crystal & space group & case & theory & remark & result \\
\hline
trigonal Sn₂Au₃PdLa₂ & P3m1, no. 156 & - & r2SCAN meta-GGA & - & shear modulus 23.9 GPa; Young's modulus 65.7 GPa; Poisson ratio 0.38; density 10.7 g/cm³; hydrostatic bulk modulus 86.4 GPa; universal anisotropy index 0.42 \\
monoclinic CuIr₂Mg & C2/m, no. 12 & - & r2SCAN meta-GGA & - & electrons per atom (filled shells, Ir 5d) 8.2; band centre from the Fermi level (filled shells, Ir 5d) -2.92 eV; electrons per atom (filled shells, Cu 3d) 9.7; band centre from the Fermi level (filled shells, Cu 3d) -2.91 eV \\
trigonal CuNiBaSi & P3̄m1, no. 164 & - & r2SCAN meta-GGA & - & unscreened plasma energy of free electrons 4.43 eV; least unscreened plasma energy over polarisations 1.57 eV; lowest plasmon 11.15 eV; plasmonic quality −ε1/ε2 at 633 nm 0.38; sunlight absorbed by an opaque piece 45 %; daylight through a 10 nm film 42 % \\
C26H26O2N10S14 & P-1 & - & G0W0@r2SCAN & - & theoretical excess of the least direct gap over the band gap by G0W0, before the exciton 0.05 eV \\
orthorhombic ordered ScIn₀.₅Al₀.₅ & Cmmm, no. 65 & - & r2SCAN meta-GGA & - & volume 20.8 Å³ per atom \\
orthorhombic RhLaN₃ & Cmmm, no. 65 & - & r2SCAN meta-GGA & - & shear modulus 52.3 GPa; Young's modulus 136 GPa; Poisson ratio 0.30; density 6.72 g/cm³; hydrostatic bulk modulus 111 GPa; universal anisotropy index 1.4 \\
tetragonal GdFrS₄ & P4/nbm, no. 125 & - & r2SCAN+rVV10 & - & net moment 0.00 μB per atom \\
trigonal ordered W₀.₂₅Mo₀.₇₅Te₀.₅Se₁.₅ & P3m1, no. 156 & hole transport & r2SCAN + SOC & The undoped crystal's own electrons and holes change the coefficient by 10 μV/K or more up to 10¹⁸ per cm³ at 600 K and up to 10²⁰ at 900 K, and the second set's often at heavier doping and lower temperature too. Those values, of which some even have their sign reversed, hang on the gap, and on giving electrons and holes the same relaxation time. r2SCAN usually makes a gap too narrow. HSE06 gives these bands a gap of 0.83 eV & Seebeck coefficient at 300 K (doping 1e+18 per cm³) 574 μV/K; Seebeck coefficient at 300 K (doping 1e+19 per cm³) 375 μV/K; Seebeck coefficient at 300 K (doping 1e+20 per cm³) 180 μV/K \\
rhombohedral Al₇Cu₂Ca₃ & R3̄m, no. 166 & - & r2SCAN meta-GGA & - & energy of formation -0.36 eV per atom \\
trigonal ZnS & P3m1, no. 156 & point defect O_S, site 1a at 0 0 0.34, in the growth that favours it most & r2SCAN with HSE06 band edges & - & formation energy with Fermi level at valence band top (charge 0) 0.62 eV; formation energy with Fermi level at valence band top (charge -1) 4.34 eV; formation energy with Fermi level at valence band top (charge -2) 8.25 eV \\
KBiSSe & R3m & - & PET-MAD-S 1.6 (machine-learned potential) & - & bulk modulus 36 GPa \\
tetragonal BiYb₂K₂P & P4mm, no. 99 & - & r2SCAN+rVV10 & - & mean Bader basin volume (K) 26.2 Å³; mean Bader basin volume (Yb) 20.7 Å³; mean Bader basin volume (Bi) 62.5 Å³; mean Bader basin volume (P) 50.5 Å³ \\